Calculated properties

rubidium platinum arsenide Rb2PtAs2 (Cmcm); r²SCAN; total spin moment: 0.00 μB per formula unit
NbFe2Pt (P4/mmm); WC; net magnetic moment: 2.68 μB per formula unit
GdAg2 (I4/mmm); r²SCAN+D3 (remark: in its own antiferromagnetic order); total magnetic moment per formula unit: 0.00 μB
Co-Rh-Ir compound Co2RhIr9 (P4/mmm); r²SCAN; total magnetic moment: 0.00 μB per formula unit